DFT results

WMoC [P3m1], on the lattice of HfMoC by PET-OMat-S (machine-learned potential) => minimum optical phonon frequency ω$_{min}$ at the Γ point (imaginary modes negative) 131.5 cm-1
CrB-type GeY by r2SCAN => ρ(300 K) 28 μΩ cm [measured: resistivity 79 μΩ cm (298 K)]
Ge$_{2}$Sr [P6/mmm, #191] by r2SCAN+D3(BJ)-ATM => heat of formation -0.5 eV per atom
BaMg2RhH8 [Pmmm], wavelength: 633, thickness: 10 by r2SCAN, from the optical spectrum => ħω_p (Drude) 3.52 eV